hexagonal Sc4InGeC2 [P-6m2] was studied in DFT (r2SCAN), where its R(450 nm) equals 41 %, its R(550 nm) equals 51 %, its R(633 nm) equals 57 % and its R(650 nm) equals 58 %. Within DFT (r2SCAN), Sc4PdAg [F-43m] is found to have a R(450 nm) of 47 %, a R(550 nm) of 60 %, a R(633 nm) of 56 % and a R(650 nm) of 56 %. Within DFT (r2SCAN), tetragonal Ta3B2 [P4/mbm] is found to have a R(450 nm) of 50 %, a R(550 nm) of 52 %, a R(633 nm) of 52 % and a R(650 nm) of 53 %. orthorhombic Sr2ZnGa3 [Fmmm] was studied in DFT (r2SCAN), where its R(450 nm) equals 26 %, its R(550 nm) equals 55 %, its R(633 nm) equals 64 % and its R(650 nm) equals 64 %. ScMgBi2 [R3m] was studied in r²SCAN+rVV10, where its R(450 nm) equals 45 %, its R(550 nm) equals 47 %, its R(633 nm) equals 47 % and its R(650 nm) equals 46 %. tetragonal SrMnCuAs2 [I-4m2] was studied in DFT (r2SCAN), where its R(450 nm) equals 35 %, its R(550 nm) equals 32 %, its R(633 nm) equals 29 % and its R(650 nm) equals 28 %. Within DFT (r2SCAN), NbPdPt [Cmcm] is found to have a R(450 nm) of 52 %, a R(550 nm) of 54 %, a R(633 nm) of 53 % and a R(650 nm) of 53 %. TiWCr [I4mm] was studied in DFT (r2SCAN), where its R(450 nm) equals 58 %, its R(550 nm) equals 58 %, its R(633 nm) equals 60 % and its R(650 nm) equals 60 %. ScZr2Ru3 [P-3m1] was studied in DFT (r2SCAN), where its R(450 nm) equals 47 %, its R(550 nm) equals 48 %, its R(633 nm) equals 53 % and its R(650 nm) equals 54 %. Within DFT (r2SCAN), Nb5Rh4Zn [P4/mmm] is found to have a R(450 nm) of 59 %, a R(550 nm) of 62 %, a R(633 nm) of 60 % and a R(650 nm) of 60 %. cubic Fe15Co [Pm-3m] was studied in DFT (r2SCAN), where its R(450 nm) equals 50 %, its R(550 nm) equals 51 %, its R(633 nm) equals 53 % and its R(650 nm) equals 53 %. cubic TiPtAuZn [F-43m] was studied in DFT (r2SCAN), where its R(450 nm) equals 36 %, its R(550 nm) equals 47 %, its R(633 nm) equals 47 % and its R(650 nm) equals 48 %. Within DFT (r2SCAN), tetragonal TiCo5Ga2 [I4/mmm] is found to have a R(450 nm) of 52 %, a R(550 nm) of 54 %, a R(633 nm) of 52 % and a R(650 nm) of 51 %. Within DFT (r2SCAN), monoclinic CuMgSbSe3 [P21/m] is found to have a R(450 nm) of 46 %, a R(550 nm) of 43 %, a R(633 nm) of 38 % and a R(650 nm) of 37 %. Within DFT (r2SCAN), monoclinic ScNbCo [C2/m] is found to have a R(450 nm) of 55 %, a R(550 nm) of 54 %, a R(633 nm) of 54 % and a R(650 nm) of 54 %. tetragonal Y2RuAl4Ge2 [I4/mmm] was studied in DFT (r2SCAN), where its R(450 nm) equals 42 %, its R(550 nm) equals 43 %, its R(633 nm) equals 46 % and its R(650 nm) equals 48 %. tetragonal Sc4NiPd3 [P4/mmm] was studied in DFT (r2SCAN), where its R(450 nm) equals 26 %, its R(550 nm) equals 40 %, its R(633 nm) equals 51 % and its R(650 nm) equals 53 %. Within DFT (r2SCAN), Ca2NiZn [Amm2] is found to have a R(450 nm) of 56 %, a R(550 nm) of 59 %, a R(633 nm) of 58 % and a R(650 nm) of 58 %. Within DFT (r2SCAN), monoclinic Zr2Mo [C2/m] is found to have a R(450 nm) of 54 %, a R(550 nm) of 54 %, a R(633 nm) of 52 % and a R(650 nm) of 53 %. Within DFT (r2SCAN), SrIr3Si2 [P6/mmm] is found to have a R(450 nm) of 60 %, a R(550 nm) of 58 %, a R(633 nm) of 61 % and a R(650 nm) of 63 %. Within DFT (r2SCAN), cubic ZrTiMoPt [F-43m] is found to have a R(450 nm) of 65 %, a R(550 nm) of 56 %, a R(633 nm) of 57 % and a R(650 nm) of 58 %. Within DFT (r2SCAN), hexagonal Mn4InC2As [P-6m2] is found to have a R(450 nm) of 53 %, a R(550 nm) of 54 %, a R(633 nm) of 54 % and a R(650 nm) of 53 %. tetragonal Ba2PdPaO6 [P4/mmm] was studied in DFT (r2SCAN), where its R(450 nm) equals 10 %, its R(550 nm) equals 14 %, its R(633 nm) equals 33 % and its R(650 nm) equals 38 %. tetragonal Ni3B (trinickel boride) [I-4] was studied in DFT (r2SCAN), where its R(450 nm) equals 50 %, its R(550 nm) equals 58 %, its R(633 nm) equals 63 % and its R(650 nm) equals 64 %. orthorhombic TaNb4B6 [Cmmm] was studied in DFT (r2SCAN), where its R(450 nm) equals 47 %, its R(550 nm) equals 51 %, its R(633 nm) equals 53 % and its R(650 nm) equals 54 %. hexagonal Ba2AuZnSn2 [P-6m2] was studied in DFT (r2SCAN), where its R(450 nm) equals 27 %, its R(550 nm) equals 49 %, its R(633 nm) equals 51 % and its R(650 nm) equals 51 %. tetragonal Ba3MgIn2 [P4/mmm] was studied in DFT (r2SCAN), where its R(450 nm) equals 51 %, its R(550 nm) equals 60 %, its R(633 nm) equals 62 % and its R(650 nm) equals 62 %. ScHf6Zr [Amm2] was studied in DFT (r2SCAN), where its R(450 nm) equals 55 %, its R(550 nm) equals 58 %, its R(633 nm) equals 52 % and its R(650 nm) equals 52 %. cubic Ba2CrH6 [Fm-3m] was studied in DFT (r2SCAN), where its R(450 nm) equals 7 %, its R(550 nm) equals 7 %, its R(633 nm) equals 3 % and its R(650 nm) equals 3 %. Within DFT (r2SCAN), rhombohedral LaAg4ZnAl2 [R-3m] is found to have a R(450 nm) of 51 %, a R(550 nm) of 60 %, a R(633 nm) of 59 % and a R(650 nm) of 62 %. Within DFT (r2SCAN), tetragonal ScCoNiSi2 [I-4m2] is found to have a R(450 nm) of 40 %, a R(550 nm) of 38 %, a R(633 nm) of 48 % and a R(650 nm) of 50 %. tetragonal Mg5Ga2Bi [I4/mcm] was studied in DFT (r2SCAN), where its R(450 nm) equals 64 %, its R(550 nm) equals 64 %, its R(633 nm) equals 61 % and its R(650 nm) equals 61 %.